Within r2SCAN meta-GGA, the La2Sb2O7Cl2 (11-1) surface (space group C2/m, No. 12) is found to have a surface energy σ of 0.80 J/m^2.
Within r2SCAN meta-GGA, the (210) surface of Pd2Ga (space group Pnma) is found to have a surface energy σ of 1.38 J/m^2.
Within r2SCAN meta-GGA, the SrAg2Sn2 (001) surface (space group I4/mmm, No. 139) (outermost layer a half-occupied layer of Ag, subsurface Sn) is found to have a surface energy σ of 0.83 J/m^2.
Within HISS, the RbCuO2 (100) surface (space group Cmcm, No. 63) (12.1 Å film) (remark: doubtful: it includes the strain energy of another functional's geometry) is found to have a surface energy σ of 0.23 J/m^2.